Computed values

| Crystal | Symmetry | Method | Result |
|---|---|---|---|
| BaMgZnS₃ | Cmcm, No. 63 | r2SCAN | heat capacity at 50 K and constant volume 40.2 J/(mol K); heat capacity at 100 K and constant volume 88.2 J/(mol K); heat capacity at 200 K and constant volume 127.2 J/(mol K); heat capacity at 298 K and constant volume 138.6 J/(mol K); heat capacity at 600 K and constant volume 147.0 J/(mol K); heat capacity at 1000 K and constant volume 148.8 J/(mol K) |
| ErHf₂Sn | Cmcm, No. 63 | a learned potential, harmonic, at constant volume, without any electrons' part, on a structure that the potential relaxed and DFT didn't | lattice specific heat Cv at 298 K (harmonic phonons, ML potential) 97.2 J/(mol K) |